Computed values

Q: What does r2SCAN+rVV10 give for cubic zinc sulfide (110) deposited on cubic gallium nitride (110)?
A: The work of separation (WoS) is 0.930 J/m², the shortest interatomic distance across the interface is 2.03 Å and the interface dipole barrier is 0.453 eV.

Task: estimate the r2SCAN+rVV10 result for I4/mcm W2B(001) on I4/mmm Sr4As2O(001) (remark: this method failed a lab check: work of separation).
Answer: work of separation (WoS) 1.33 J/m²

Task: estimate the r2SCAN+rVV10 result for P63/mmc C(0001) on P312 SrGeTeO6(0001), fit 3 (remark: this method failed a lab check: work of separation).
Answer: work of separation (WoS) 0.362 J/m²

Q: What does r2SCAN+rVV10 give for hexagonal yttrium diboride (10-10) deposited on orthorhombic Cd<sub>2</sub>GeAs<sub>4</sub>(100), lattice match 2 (remark: this method failed a lab check: work of separation)?
A: The work of separation (WoS) is 2.21 J/m².

Task: estimate the r2SCAN+rVV10 result for cubic magnesium selenide (100) deposited on cubic lithium antimonide (110).
Answer: work of separation (WoS) 0.492 J/m², shortest interatomic distance across the interface 2.75 Å and interface dipole barrier -0.431 eV

Task: estimate the r2SCAN+rVV10 result for cubic zinc selenide (110) deposited on tetragonal zinc phosphide (100), lattice match 2.
Answer: work of separation (WoS) 1.26 J/m², shortest interatomic distance across the interface 2.33 Å and interface dipole barrier 0.0962 eV

Q: What does r2SCAN+rVV10 give for cubic lanthanum tristannide (110) deposited on tetragonal CuPN<sub>2</sub>(110) (remark: this method failed a lab check: work of separation)?
A: The work of separation (WoS) is 1.82 J/m².

Task: estimate the r2SCAN+rVV10 result for tetragonal ruthenium dioxide (110) deposited on rhombohedral molybdenum diboride (10-14).
Answer: work of separation (WoS) 3.12 J/m², shortest interatomic distance across the interface 1.38 Å and contact potential difference Φ(RuO<sub>2</sub>) − Φ(MoB<sub>2</sub>) 0.65 eV

Task: estimate the r2SCAN+rVV10 result for cubic germanium(111) deposited on trigonal calcium metaantimonate (10-11).
Answer: work of separation (WoS) 1.44 J/m², shortest interatomic distance across the interface 1.80 Å and interface dipole barrier -0.21 eV

Task: estimate the r2SCAN+rVV10 result for cubic vanadium(100) deposited on cubic holmium monosulfide (100).
Answer: work of separation (WoS) 1.95 J/m², shortest interatomic distance across the interface 2.36 Å and contact potential difference Φ(V) − Φ(HoS) 1.42 eV

Task: estimate the r2SCAN+rVV10 result for cubic aluminum(100) deposited on cubic strontium selenide (100) (remark: this method failed a lab check: work of separation).
Answer: work of separation (WoS) 0.540 J/m²

Q: What does r2SCAN+rVV10 give for Pmn21 WTe2(001) on I4/mmm PbF4(001) (remark: this method failed a lab check: work of separation)?
A: The work of separation (WoS) is 0.55 J/m².

Task: estimate the r2SCAN+rVV10 result for cubic molybdenum(100) deposited on hexagonal gallium nitride (10-10) (remark: this method failed a lab check: work of separation).
Answer: work of separation (WoS) 2.98 J/m²

Task: estimate the r2SCAN+rVV10 result for cubic zinc sulfide (110) deposited on orthorhombic AlInN<sub>2</sub>(100) [wurtzite (11-20)].
Answer: work of separation (WoS) 0.905 J/m², shortest interatomic distance across the interface 1.96 Å and interface dipole barrier 1.16 eV

Task: estimate the r2SCAN+rVV10 result for hexagonal yttrium disilicide (11-20) deposited on orthorhombic molybdenum trioxide (100) (remark: this method failed a lab check: work of separation).
Answer: work of separation (WoS) 2.29 J/m²

Q: What does r2SCAN+rVV10 give for P-3m1 Sb2Te(0001) on Pnma Cd2GeAs4(100) (remark: this method failed a lab check: work of separation)?
A: The work of separation (WoS) is 0.47 J/m².

Task: estimate the r2SCAN+rVV10 result for cubic cobalt aluminide (110) deposited on hexagonal cadmium selenide (11-20) (remark: this method failed a lab check: work of separation).
Answer: work of separation (WoS) 1.45 J/m²

Task: estimate the r2SCAN+rVV10 result for Pnma LaScO3(100) on Amm2 BaTiO3(010).
Answer: work of separation (WoS) 2.75 J/m², shortest interatomic distance across the interface 2.02 Å and interface dipole barrier -0.04 eV

Q: What does r2SCAN+rVV10 give for monoclinic zirconium tritelluride (10-1) deposited on tetragonal dititanium nitride (210)?
A: The work of separation (WoS) is 2.52 J/m², the shortest interatomic distance across the interface is 2.31 Å and the contact potential difference Φ(ZrTe<sub>3</sub>) − Φ(Ti<sub>2</sub>N) is 0.55 eV.

Q: What does r2SCAN+rVV10 give for orthorhombic platinum silicide (011) deposited on tetragonal NbRu(110)?
A: The work of separation (WoS) is 4.06 J/m², the shortest interatomic distance across the interface is 2.28 Å and the contact potential difference Φ(PtSi) − Φ(NbRu) is 0.546 eV.

Task: estimate the r2SCAN+rVV10 result for cubic niobium(110) deposited on gallium selenide (0001) (P6<sub>3</sub>/mmc) (remark: this method failed a lab check: work of separation).
Answer: work of separation (WoS) 1.21 J/m²

Q: What does r2SCAN+rVV10 give for hexagonal YGa<sub>2</sub>(10-11) deposited on cubic copper(111), lattice match 2?
A: The work of separation (WoS) is 2.66 J/m², the shortest interatomic distance across the interface is 2.41 Å and the contact potential difference Φ(YGa<sub>2</sub>) − Φ(Cu) is -0.796 eV.

Q: What does r2SCAN+rVV10 give for Fm-3m LiH(100) on Aem2 Bi2TeO5(100)?
A: The work of separation (WoS) is 0.423 J/m², the shortest interatomic distance across the interface is 2.05 Å and the interface dipole barrier is 0.461 eV.

Q: What does r2SCAN+rVV10 give for monoclinic SrBiO<sub>3</sub>(10-1) deposited on cubic aluminum antimonide (110)?
A: The work of separation (WoS) is 2.29 J/m², the shortest interatomic distance across the interface is 1.72 Å and the interface dipole barrier is -1.26 eV.

Q: What does r2SCAN+rVV10 give for Fm-3m TiN(100) on R-3m Al4C3(0001) (remark: this method failed a lab check: work of separation)?
A: The work of separation (WoS) is 1.34 J/m².

Task: estimate the r2SCAN+rVV10 result for orthorhombic platinum tetrafluoride (010) deposited on hexagonal zinc oxide (10-10).
Answer: work of separation (WoS) 0.917 J/m², shortest interatomic distance across the interface 1.98 Å and interface dipole barrier 4.10 eV

Task: estimate the r2SCAN+rVV10 result for silver(001) in contact with molybdenum dioxide (−101).
Answer: interfacial cleavage energy 0.85 J/m², work of adhesion (limited to the metal's work of cohesion) 0.85 J/m², wetting angle θ 110 deg and interlayer distance at the interface 2.08 Å

Q: What does r2SCAN+rVV10 give for orthorhombic dicobalt silicide (100) deposited on hexagonal cadmium sulfide (11-20) (remark: this method failed a lab check: work of separation)?
A: The work of separation (WoS) is 2.17 J/m².

Q: What does r2SCAN+rVV10 give for Immm Na2PtO2(001) on P63/mmc LiNbO2(0001)?
A: The work of separation (WoS) is 1.68 J/m², the shortest interatomic distance across the interface is 1.78 Å and the interface dipole barrier is 0.72 eV.

Task: estimate the r2SCAN+rVV10 result for rhombohedral strontium cyanamide (01-12) deposited on hexagonal gallium nitride (11-20).
Answer: work of separation (WoS) 0.911 J/m², shortest interatomic distance across the interface 2.07 Å and interface dipole barrier -1.80 eV

Task: estimate the r2SCAN+rVV10 result for cubic YMg(110) deposited on orthorhombic phosphorus(010) (remark: this method failed a lab check: work of separation).
Answer: work of separation (WoS) 1.76 J/m²

Q: What does r2SCAN+rVV10 give for hexagonal Zr<sub>5</sub>Al<sub>3</sub>C(10-10) deposited on orthorhombic nickel ferrite (100) [spinel (110)] (remark: this method failed a lab check: work of separation)?
A: The work of separation (WoS) is 3.54 J/m².